Computed values

When the (001) LaNiAu2 surface (Cmcm, orthorhombic) (11.2 Å thick) is calculated with HSE06 hybrid DFT (remark: doubtful: it includes the strain energy of another functional's geometry), the surface energy γ is 1.11 J/m².

When the (11-20) Ti2GaC surface (R3m, rhombohedral) (9.1 Å thick) is calculated with r²SCAN+SOC (remark: doubtful: it includes the strain energy of another functional's geometry), the surface energy γ is 2.41 J/m².